DFT results

- Pr4Pd10In21 in C2/m, no. 12: r2SCAN 5d-projected local density of states at the Fermi level per eV per praseodymium atom 0.60, 4d-projected local density of states at the Fermi level per eV per palladium atom 0.17, 5s-projected local density of states at the Fermi level per eV per indium atom 0.052, 5p-projected local density of states at the Fermi level per eV per indium atom 0.25
- Ba2AgZrTe5 in Cmc2_1, no. 36: r2SCAN+rVV10 4d-projected local density of states at the Fermi level per eV per silver atom 0.23, 5d-projected local density of states at the Fermi level per eV per barium atom 0.073, 4d-projected local density of states at the Fermi level per eV per zirconium atom 0.27, 5s-projected local density of states at the Fermi level per eV per tellurium atom 0.005, 5p-projected local density of states at the Fermi level per eV per tellurium atom 0.59
- IrZn3 in Pmmn: r2SCAN 5d-projected local density of states at the Fermi level per eV per iridium atom 0.52, 3d-projected local density of states at the Fermi level per eV per zinc atom 0.009
- SrScPd2Al4 in Amm2, no. 38: r2SCAN 4d-projected local density of states at the Fermi level per eV per strontium atom 0.53, 3d-projected local density of states at the Fermi level per eV per scandium atom 1.16, 4d-projected local density of states at the Fermi level per eV per palladium atom 0.13, 3p-projected local density of states at the Fermi level per eV per aluminum atom 0.46
- AcCr4Se8 in R-3m, no. 166: r2SCAN+rVV10 3d-projected local density of states at the Fermi level per eV per chromium atom 0.20, 6d-projected local density of states at the Fermi level per eV per actinium atom 0.029, 5f-projected local density of states at the Fermi level per eV per actinium atom 0.025, 4p-projected local density of states at the Fermi level per eV per selenium atom 0.35
- Sr3Ir4Zn2 in C2/m, no. 12: r2SCAN 4d-projected local density of states at the Fermi level per eV per strontium atom 0.33, 5d-projected local density of states at the Fermi level per eV per iridium atom 0.96, 3d-projected local density of states at the Fermi level per eV per zinc atom 0.018
- β-WB in Cmcm: r2SCAN 5d-projected local density of states at the Fermi level per eV per tungsten atom 0.64, 2p-projected local density of states at the Fermi level per eV per boron atom 0.095
- Y8Ge5Se in I-4, no. 82: r2SCAN 4d-projected local density of states at the Fermi level per eV per yttrium atom 0.88, 4s-projected local density of states at the Fermi level per eV per germanium atom 0.006, 4p-projected local density of states at the Fermi level per eV per germanium atom 0.090, 4p-projected local density of states at the Fermi level per eV per selenium atom 0.049
- Cu3MnTe2S2 in Cmm2, no. 35: r2SCAN 3d-projected local density of states at the Fermi level per eV per copper atom 0.23, 3d-projected local density of states at the Fermi level per eV per manganese atom 0.43, 5s-projected local density of states at the Fermi level per eV per tellurium atom 0.011, 5p-projected local density of states at the Fermi level per eV per tellurium atom 0.51, 3p-projected local density of states at the Fermi level per eV per sulfur atom 0.32
- CmFe2AsN in Cmcm, no. 63: r2SCAN Cm 6d PDOS at EF (states/eV/Cm atom) 0.20, Cm 5f PDOS at EF (states/eV/Cm atom) 0.14, 3d-projected local density of states at the Fermi level per eV per iron atom 0.67, 4s-projected local density of states at the Fermi level per eV per arsenic atom 0.010, 4p-projected local density of states at the Fermi level per eV per arsenic atom 0.092, 2p-projected local density of states at the Fermi level per eV per nitrogen atom 0.083
- Fr2EuAgBr6 in Fm-3m, no. 225: r2SCAN+rVV10 4d-projected local density of states at the Fermi level per eV per silver atom 0.48, 5d-projected local density of states at the Fermi level per eV per europium atom 0.027, 4f-projected local density of states at the Fermi level per eV per europium atom 2.25, 4p-projected local density of states at the Fermi level per eV per bromine atom 0.21
- YCo5P2 in Immm, no. 71: r2SCAN 4d-projected local density of states at the Fermi level per eV per yttrium atom 0.34, 3d-projected local density of states at the Fermi level per eV per cobalt atom 0.65, 3p-projected local density of states at the Fermi level per eV per phosphorus atom 0.14